## (001)-oriented TaNb surface (Cmmm)
r2SCAN results
remark: on the Nb side of (001), next to Nb
Ea(CH4(g) dissociative adsorption, r2SCAN): 0.592 eV
r²SCAN co-adsorption energy of adjacent CH4 fragments: -1.24 eV
TS energy for CH4 bond scission calculated with the r2SCAN meta-GGA: 0.59 eV